Calculated properties

Calculations on the (0 1 0) face of Ni2Si4Zr3 in C2/m (slab thickness = 7.8 Å) with LDA yield a density of states within about 0.2 eV of the Fermi level of 0.517 states/eV per atom.